Calculated properties

At the DFT (PBE) level, OsBi4Br2 in I4/m shows a total spin moment of 0.00 μB per formula unit.
At the DFT (PBE) level, TcBe2 in Fd-3m shows a total spin moment of 0.00 μB per formula unit.